Formula	Space group	Functional	Result
ScSbSe$_3$	R3m, #160	r²SCAN+rVV10	unit cell volume (hexagonal axes, 15 atoms) 383.4 Å³
Ra$_2$BaCl$_6$ (radium barium chloride)	P$\bar{6}$2m, #189	r²SCAN+rVV10	cell volume (9 atoms) 271.3 Å³; volume per atom 30.15 Å³
NaICl$_2$	P6$_3$/mmc, #194	WC	volume of the conventional unit cell 261.0 Å³; number of formula units Z 2
NiPt2Zn	Cmmm	r2SCAN	conventional cell volume 108.7 Å³; number of formula units Z 2
PbBiAsF2	R3m	rev-vdW-DF2	unit-cell volume (hexagonal axes, 30 atoms) 694.8 Å³
ReW$_2$VZr$_2$O$_{16}$	P1, #1	r²SCAN+rVV10	unit-cell volume (22 atoms) 279.4 Å³
D023 Al$_3$Hf	-	r²SCAN0	volume of the conventional unit cell 268.6 Å³; number of formula units Z 4; volume per atom 16.79 Å³
Zn$_3$Rb$_2$SiP$_4$	C222, #21	r²SCAN+rVV10	unit cell volume 440.8 Å³; number of atoms in the cell 20
hcp Cd	P63/mmc	PBE	unit-cell volume (2 atoms) 46.53 Å³; volume per atom 23.26 Å³
TiWTaC3	P3m1	PBEsol	conventional cell volume (6 atoms) 62.23 Å³
TiMoN$_2$ (titanium molybdenum nitride)	P4/mmm, #123	r2SCAN	unit cell volume (4 atoms) 39.48 Å³
ordered HgS$_{0.25}$Se$_{0.75}$	R$\bar{3}$m, #166	r2SCAN	volume of the unit cell (hexagonal axes) 551.3 Å³; number of atoms in the cell 24
Mg$_2$CaNP	P4/mmm, #123	MS2	cell volume V 82.16 Å³; number of formula units Z 1
Sb2O5	Cmmm	r2SCAN	unit cell volume (Z = 2) 189.7 Å³
SnSSe	P$\bar{3}$m1, #164	r²SCAN+D3(BJ)	unit-cell volume 147.7 Å³; number of atoms in the cell 6; volume per atom 24.62 Å³
Ba$_3$IrO$_5$ (barium iridium oxide)	P4bm, #100	r²SCAN+rVV10	volume of the unit cell (Z = 2) 322.9 Å³